{"compound": "NiAu₈Sc₇S₁₆", "space_group": "C2/m", "method": "r2SCANh", "conventional cell volume [Å³]": 1419, "number of formula units Z": 2}
{"compound": "TaNbRu", "space_group": "Fmm2", "method": "DFT-PBEsol", "conventional cell volume [Å³]": 194.3, "number of atoms in the cell": 12}
{"compound": "Y₃MoO₆", "space_group": "R-3", "method": "r2SCAN+U", "conventional cell volume (hexagonal axes, 60 atoms) [Å³]": 853.2}
{"compound": "Sr₅Ta₂Sb₂O₁₅", "space_group": "P3m1", "method": "hybrid DFT (HSE06)", "conventional cell volume (24 atoms) [Å³]": 320.1}
{"compound": "Mn₂FeNiB₄", "space_group": "P-1", "method": "DFT (r2SCAN)", "conventional cell volume (16 atoms) [Å³]": 131.0}
{"compound": "La₅Si₃", "space_group": "I4/mcm", "method": "DFT (r2SCAN)", "conventional cell volume (32 atoms) [Å³]": 906.2}
{"compound": "Rh5Ni3", "space_group": "I-4m2", "method": "DFT-PBEsol", "conventional cell volume (Z = 2) [Å³]": 199.9}
{"compound": "Co₈Al₇", "space_group": "I4/mmm", "method": "DFT (r2SCAN)", "conventional cell volume [Å³]": 341.4, "number of formula units Z": 2, "volume per atom [Å³]": 11.38}
{"compound": "LiSc₄Sn₃", "space_group": "P-31m", "method": "DFT-PBE", "conventional cell volume [Å³]": 366.4, "number of formula units Z": 2, "volume per atom [Å³]": 22.90}
{"compound": "La₂ScAlO₆", "space_group": "R-3", "method": "MACE-MPA-0 (machine-learned potential)", "conventional cell volume (hexagonal axes, Z = 3) [Å³]": 367.4}
{"compound": "Mn₂Ga₂Se₅", "space_group": "P-3m1", "method": "rVV10", "remark": "not the ground state", "conventional cell volume (9 atoms) [Å³]": 213.1, "volume per atom [Å³]": 23.68}
{"compound": "lithium metagallate", "space_group": "Fd-3m", "method": "DFT (r2SCAN)", "conventional cell volume (64 atoms) [Å³]": 560.0}
{"compound": "ordered Si₀.₇₅Ge₀.₂₅O₂", "space_group": "C2", "method": "PET-OMat-S (machine-learned potential)", "conventional cell volume (24 atoms) [Å³]": 367.7}
{"compound": "YTaO4", "space_group": "P21", "method": "DFT-PBEsol", "conventional cell volume (12 atoms) [Å³]": 140.7}
{"compound": "InAl₂C", "space_group": "P6₃/mmc", "method": "DFT (r2SCAN)", "conventional cell volume [Å³]": 118.1, "number of atoms in the cell": 8}
{"compound": "AlFe", "space_group": "Pm-3m", "method": "MEAM (force field)", "conventional cell volume [Å³]": 24.88, "number of atoms in the cell": 2, "volume per atom [Å³]": 12.44}
{"compound": "Lu₂RuCoC₂", "space_group": "Pmmm", "method": "DFT-PBE", "conventional cell volume (6 atoms) [Å³]": 89.08}
{"compound": "LaAu₂Si₂", "space_group": "I4/mmm", "method": "r2SCAN+rVV10", "conventional cell volume [Å³]": 193.7, "number of atoms in the cell": 10}
{"compound": "rubidium hexabromotellurate(IV)", "space_group": "I4/m", "method": "vdW-DF3-opt1", "conventional cell volume (Z = 2) [Å³]": 601.4, "volume per atom [Å³]": 33.41}
{"compound": "Ba2CaMgCd2Bi2As2", "space_group": "Cm", "method": "PET-MAD-S 1.6 (machine-learned potential)", "conventional cell volume (20 atoms) [Å³]": 611.8}
{"compound": "strontium tin oxide", "space_group": "Imma", "method": "rigid-ion Morse (force field)", "conventional cell volume (20 atoms) [Å³]": 267.6}
{"compound": "Ba3CoN3", "space_group": "P63/m", "method": "DFT (r2SCAN)", "conventional cell volume (Z = 2) [Å³]": 319.2}
{"compound": "Rb₂AgPdI₆", "space_group": "P2₁/c", "method": "r2SCAN+rVV10", "conventional cell volume [Å³]": 721.2, "number of formula units Z": 2, "volume per atom [Å³]": 36.06}
{"compound": "dibarium silicate", "space_group": "I4/mmm", "method": "r2SCAN+D3(BJ)", "conventional cell volume (14 atoms) [Å³]": 193.1}